Simulation summary

Q: What does MACE-MPA-0 (machine-learned potential) give for Mg2VO3 (space group Immm)?
A: The unit cell volume is 123.9 Å³ and the number of formula units Z is 2.

Q: What does rev-vdW-DF2 give for InN (indium mononitride) (space group P63/mmc)?
A: The unit-cell volume (Z = 2) is 54.05 Å³.

Task: estimate the r²SCAN result for Ba(OH)Cl·H2O (space group P21/m).
Answer: volume of the unit cell 201.2 Å³ and number of formula units Z 2

Task: estimate the LDA result for Pd12In3Pb (space group Im-3m).
Answer: cell volume V (Z = 2) 495.0 Å³ and volume per atom 15.47 Å³

Task: estimate the r2SCAN+rVV10 result for CaY5Te6 (space group C2/m).
Answer: unit cell volume (24 atoms) 701.3 Å³

Q: What does r²SCAN give for Sr2AlIrS5 (space group P21/c)?
A: The volume of the unit cell is 867.6 Å³ and the number of formula units Z is 4.

Q: What does vdW-DF-cx give for AlB2-type titanium diboride (space group P6/mmm)?
A: The conventional cell volume is 25.41 Å³, the number of atoms in the cell is 3 and the volume per atom is 8.470 Å³.

Task: estimate the r²SCAN result for W5N8 (space group P63/mmc).
Answer: unit cell volume (26 atoms) 288.6 Å³ and volume per atom 11.10 Å³

Task: estimate the GGA-PBEsol result for orthorhombic tritantalum pentanitride.
Answer: volume of the unit cell 405.4 Å³, number of atoms in the cell 32 and volume per atom 12.67 Å³

Task: estimate the r²SCAN result for MgHf5N6 (space group C2/m).
Answer: volume of the unit cell (Z = 2) 272.6 Å³

Q: What does HSEsol give for CsAgMgSe2 (space group I-4m2)?
A: The conventional cell volume (Z = 2) is 275.1 Å³.

Q: What does MACE-MPA-0 (machine-learned potential) give for AgAlTe2 (silver aluminum ditelluride) (space group R-3m)?
A: The cell volume V (hexagonal axes, 12 atoms) is 302.1 Å³ and the volume per atom is 25.17 Å³.

Q: What does GGA-PBEsol give for Y2Co3Ge (space group P63/mmc)?
A: The conventional cell volume (12 atoms) is 181.1 Å³.

Task: estimate the r²SCAN result for BaTiAs2O8 (space group P-3).
Answer: cell volume V 172.9 Å³ and number of atoms in the cell 12

Task: estimate the GGA-PBE result for AgBiF4 (space group R-3m).
Answer: conventional cell volume (hexagonal axes, Z = 3) 295.8 Å³

Task: estimate the PET-OMat-S (machine-learned potential) result for NiCd3O4 (space group Pmmm).
Answer: volume of the unit cell 101.3 Å³ and number of atoms in the cell 8